Calculated properties

Formula & Space group & Theory & Remark & Result \\
\hline
Mg₂Pd₃Sc₃ & P6₃/mcm & PBEsol with the coupling to phonons & - & Sommerfeld coefficient γ 28.76 mJ/(mol K²) \\
YAgSb2 & P4/nmm & r2SCAN & - & highest phonon energy 20 meV \\
Zr4SeS3 & C2 & HSE06 & doubtful: it includes the strain energy of another functional's geometry & energy of mixing from ZrS and ZrSe in the I41md structure 16.78 meV/atom \\
BaBi₂Ca₂O₇ & I4/mmm & r2SCAN & - & formation energy -2.1 eV/atom \\